Calculated properties

DFT (r2SCAN) predicts that Te3Y4Zn (Cmmm, No. 65) has a room-temperature resistivity of 42 μΩ-cm.

PBEsol with spin–orbit coupling predicts that B4TaY (P6/mmm, No. 191) has a room-temperature resistivity of 8 μΩ-cm.

DFT (r2SCAN) gives C4V3W (P-6m2, No. 187) (constrained to the WMo3C4 lattice) (remark: doubtful) a room-temperature resistivity of 114 μΩ-cm.

DFT (r2SCAN) predicts that Ga4ScTi2 (I4/mmm, No. 139) has a room-temperature resistivity of 33 μΩ-cm.

DFT (r2SCAN) predicts that GeRh2 (Pnma, No. 62) has a room-temperature resistivity of 60 μΩ-cm.

DFT (r2SCAN) gives AuIn4Ni (P4/mmm, No. 123) a room-temperature resistivity of 7 μΩ-cm.

DFT (r2SCAN) predicts that GeHfSi3W (P4mm, No. 99) has a room-temperature resistivity of 19 μΩ-cm.

DFT (r2SCAN) gives CGa6Zr10 (P-31m, No. 162) a room-temperature resistivity of 140 μΩ-cm.

DFT (r2SCAN) gives Cu2In (Fd-3m, No. 227) a room-temperature resistivity of 7 μΩ-cm.

DFT (r2SCAN) predicts that AgAlPd2 (P4/mmm, No. 123) has a room-temperature resistivity of 5 μΩ-cm.

DFT (r2SCAN) predicts that Al3Pt2 (P-3m1, No. 164) has a room-temperature resistivity of 6 μΩ-cm.